First-principles data

| formula | symmetry | system | functional | remark | 600 K Seebeck coefficient when doped to 1e+18 carriers per cubic centimeter [μV/K] | 600 K Seebeck coefficient when doped to 1e+19 carriers per cubic centimeter [μV/K] | 600 K Seebeck coefficient when doped to 1e+20 carriers per cubic centimeter [μV/K] | 600 K Seebeck coefficient when doped to 1e+21 carriers per cubic centimeter [μV/K] |
|---|---|---|---|---|---|---|---|---|
| TiP2O7 | Pa-3 | electrons | HSE06 + SOC | - | -720 | -522 | -325 | -138 |
| MgTiN2 | R-3m | holes | r2SCAN + SOC | The undoped crystal's own electrons and holes change the coefficient by 10 μV/K or more up to 10¹⁸ per cm³ at 600 K and up to 10¹⁹ at 900 K, and the second set's often at heavier doping and lower temperature too. Those values hang on the gap, and on giving electrons and holes the same relaxation time. r2SCAN usually makes a gap too narrow. HSE06 gives these bands a gap of 1.27 eV | 540 | 400 | 216 | 104 |